Simulation summary

compound & space group & case & functional & remark & result \\
\hline
crystalline NbZrN2 in contact with amorphous Al2O3, interfacial oxygen 4.5 nm⁻² & - & - & r²SCAN & a learned potential made the glass; this method failed its lab check & effective metal work function 4.905 eV \\
Y-Ag-Hg compound Y2AgHg & Fm-3m & - & r²SCAN & - & E_form -0.46 eV/atom \\
Mg2SeS & R-3m & N on S's site & HSE & further charges may be stable & (0/-) level relative to the valence band maximum 0.04 eV; (0/-) level's depth below the conduction band minimum 2.85 eV \\
Cs3AsSe4 & Pnma & (001) surface, outermost layer Se, subsurface 2 Cs, from the bulk band edges & r2SCAN+rVV10 & - & valence band maximum below the vacuum level 4.27 eV \\
indium aluminum arsenide In7AlAs8 & F-43m & antisite As on the In sublattice & r2SCAN+rVV10, against HSE06's band edges & - & donor transition level below the conduction band minimum 0.03 eV; trap depth of the deepest defect level, relative to the nearest band edge 0.30 eV \\
Bi2CuScS5 & Cmc21 & - & r2SCAN shifted to the HSE06 gap & - & refractive index extrapolated to infinite wavelength 2.98; electronic dielectric constant 8.90; refractive index n (λ = 589 nm) 3.45; Δn (long-wavelength limit) 0.120; birefringence (λ = 589 nm) 0.130; direct absorption onset at α = 1 μm⁻¹ 2.04 eV \\
Li4(OH)3Cl & P2_1/m & - & r²SCAN & - & distance to the convex hull 0.0 meV atom⁻¹; cohesive energy Ec 3.83 eV/atom; ρ_calc 1.57 g/cm^3 \\
Na3CoH6 & Pnma & - & HSE & - & calculated minimum direct energy gap 4.47 eV; calculated SOC-corrected band gap 4.42 eV \\
Ta-Ni-Rh compound Ta2Ni2Rh & P4/mbm & - & r²SCAN & - & interband imaginary permittivity ε″ at 0.5 eV 33; interband imaginary permittivity ε″ at 0.75 eV 37; interband imaginary permittivity ε″ at 1 eV 40; interband imaginary permittivity ε″ at 1.25 eV 34; interband imaginary permittivity ε″ at 1.5 eV 24; interband imaginary permittivity ε″ at 2 eV 19 \\
lithium protactinium iridium oxide Li2PaIrO6 & R-3 & - & HSE & - & largest sphere-integrated Ir moment magnitude 0.89 Bohr magnetons; largest sphere-integrated O moment magnitude 0.18 Bohr magnetons \\
cerium phosphide Ce3P4 & R-3m & - & GGA-PBEsol & - & Voigt–Reuss–Hill shear modulus 20.25 GPa; VRH-averaged elastic modulus E 55.51 GPa; elastic stiffness c11 114.2 GPa; elastic stiffness c12 85.61 GPa; elastic stiffness c13 65.60 GPa; elastic stiffness c33 62.93 GPa \\
vertical WTe2/MoSeS heterostructure of monolayers & - & - & r2SCAN+rVV10 & - & binding energy per unit area 17.61 meV/Å^2; vdW gap width 3.614 angstrom; interface dipole barrier -0.143 eV \\
vanadium oxydibromide & Immm & - & r2SCAN+U+rVV10 & - & net magnetization 0.25 μB/atom \\
manganese iron hafnium silicide MnFeHfSi2 & I-4m2 & (100) surface, 5.5 Å film & PBEsol+DMFT & - & highest long-lived on-site d-electron moment in the paramagnetic (PM) phase 2.450 Bohr magnetons; max. d-shell μ_inst 2.898 Bohr magnetons \\
barium copper cobalt selenide BaCu2CoSe4 & Ama2 & - & r²SCAN & - & average Bader volume of Ba 27.5 Å3; average Bader volume of Cu 14.4 Å3; average Bader volume of Co 13.8 Å3; average Bader volume of Se 31.2 Å3 \\
spinel cadmium aluminate & - & - & HSE & - & calculated bandgap energy 4.48 eV \\